ScAu6Zn5 (space group #65); DFT (r2SCAN); CIE 1976 lightness: 89; CIELAB red-green coordinate a*: -1; colour coordinate b*: 1; C*: 2
Ba12FeSi3S20 (space group #6), 600 K; r²SCAN+rVV10; cutoff frequency for 50% of the phonon heat transport in 100 nm grains: 32 1/cm; cutoff frequency for 90% of the phonon heat transport in 100 nm grains: 65 1/cm
Y3CoIn (space group #2); DFT (r2SCAN); elastic modulus c44: 31.6 GPa; elastic modulus c55: 21.9 GPa; elastic modulus c66: 25.0 GPa; elastic modulus c14: -4.6 GPa; elastic modulus c15: 0.2 GPa; elastic modulus c16: 1.9 GPa
double perovskite Cs2NaSmCl6, conduction-band electrons; r²SCAN + SOC; maximum S²σ/τ at 300 K: 12 ×10¹⁰ W/(m K² s); maximum S²σ/τ at 600 K: 24 ×10¹⁰ W/(m K² s); maximum S²σ/τ at 900 K: 28 ×10¹⁰ W/(m K² s)
YBO2Se (space group #36); DFT (r2SCAN); mean phonon frequency ⟨ω⟩ for Y atoms: 156 1/cm; mean phonon frequency ⟨ω⟩ for B atoms: 927 1/cm; mean phonon frequency ⟨ω⟩ for O atoms: 533 1/cm; mean phonon frequency ⟨ω⟩ for Se atoms: 132 1/cm
AuScSnSeS2 (space group Cmcm); DFT (r2SCAN); effective mass of electrons along the crystallographic b axis: 0.25 m_e; electron effective mass along [100]: 0.38 m_e; effective mass of electrons along the crystallographic c axis: 0.67 m_e
Ra4US6 (space group #167); r²SCAN+rVV10; calculated energy band gap: 0.80 eV
AlPSeS3 (space group #1); DFT (r2SCAN); nearest-neighbour bond length d(P–S): 2.06 angstrom; nearest-neighbour bond length d(P–Se): 2.21 angstrom; nearest-neighbour bond length d(Al–S): 2.28 angstrom
Zn4TeSe3 (space group P-43m), interstitial H; r²SCAN+rVV10 with HSE06 band edges; ε(-/+) − E_v: 1.21 eV; E_c − ε(-/+): 0.92 eV
Sc5TaIr6 (space group #71); DFT (r2SCAN); width of the energy range where the principal components of Re ε differ in sign: 0.00 eV; avg. Im ε_inter for λ from 800 to 2500 nm: 30
strontium diselenite (space group #2), 600 K; DFT (r2SCAN); grain-interior phonon thermal conductivity parallel to a at 100 nm grain size: 0.88 W/(m·K); b-axis lattice thermal conductivity of a single 100 nm grain: 0.74 W/(m·K); κ_L along c in a single 100 nm grain: 0.69 W/(m·K)
ScIn3S6 (space group I41/amd); r²SCANh; magnetic moment: 0.00 μ_B/atom
Ta2Nb2CrN5 (space group #187); PET-OMat-S (machine-learned potential); bulk modulus: 298 GPa
ZnVSiO5 (space group #2), 300 K; r²SCAN+U; cutoff frequency for 50% of the phonon heat transport in 100 nm grains: 112 1/cm; cutoff frequency for 90% of the phonon heat transport in 100 nm grains: 365 1/cm
HfTi2Pd4As4 (space group #6); HSE06 + SOC; conductivity-to-relaxation-time ratio (undoped, most conductive direction, 300 K): 30 ×10¹⁸ per Ω m s; conductivity-to-relaxation-time ratio (undoped, most conductive direction, 600 K): 31 ×10¹⁸ per Ω m s; conductivity-to-relaxation-time ratio (undoped, most conductive direction, 900 K): 34 ×10¹⁸ per Ω m s; electrical conductivity divided by relaxation time (undoped, second-best conducting axis, 300 K): 19 ×10¹⁸ per Ω m s; electrical conductivity divided by relaxation time (undoped, second-best conducting axis, 600 K): 21 ×10¹⁸ per Ω m s; electrical conductivity divided by relaxation time (undoped, second-best conducting axis, 900 K): 23 ×10¹⁸ per Ω m s
CsPtWO6 (space group #74); DFT (r2SCAN); ⟨V_Bader⟩(Cs): 34.6 Å^3; ⟨V_Bader⟩(Pt): 11.6 Å^3; ⟨V_Bader⟩(W): 8.6 Å^3; ⟨V_Bader⟩(O): 13.2 Å^3